Computed values

La3Ti2Ge2Si2N11(1 1 1) slab in #106
functional: r2SCAN meta-GGA
remark: may be polar
surface energy γ: 1.9 J/m²

TaWSi4 in P6422, (11-22) surface
functional: r2SCAN meta-GGA
surface energy γ: 2.0 J/m²